According to r²SCAN with HSE06 band edges, a strontium substitutional on silver in AgMgVO4 (Pnma, orthorhombic) (chemical potential limit: equilibrium with host decomposition phases) (remark: further charges may be stable) has a defect formation energy ΔH_D,q (q = +1, E_F = E_V) of -0.43 eV and a defect formation energy ΔH_D,q (q = 0, E_F = E_V) of 2.19 eV. According to r²SCAN+rVV10 with HSE06 band edges, a tellurium substitutional on antimony in orthorhombic diantimony triselenide (4c site at fractional coordinates (0.03, 0.25, 0.17), growth optimized for forming this defect) (remark: further charges may be stable) has a defect formation energy ΔH_D,q (q = +1, E_F = E_V) of -0.33 eV, a defect formation energy ΔH_D,q (q = 0, E_F = E_V) of 0.58 eV and a defect formation energy ΔH_D,q (q = -1, E_F = E_V) of 1.29 eV.